With HSE06 hybrid DFT, we obtain for BBrMg2N2 (space group C2/c) a calculated smallest direct gap of 5.099 eV.
With r2SCAN meta-GGA, we obtain for the Si 2p XPS peak of Co2HfSi2 (space group I4/mmm) (reference: silicon, in space group 227) a binding energy from the Fermi level of 98.54 eV, a binding energy shift of -0.25 eV, an initial state part of the shift of -0.09 eV and a screening part of the shift of -0.16 eV.
With r²SCAN+rVV10, we obtain for a cuprite Cu2O(110)/zinc-blende ZnTe(110) junction a shortest distance across of 1.98 Å and an interface dipole of -0.27 eV.
With r2SCAN meta-GGA, we obtain for ordered Cd0.5Zn0.5Br2 (space group I4_1cd) an energy of formation of -1.0 eV/atom.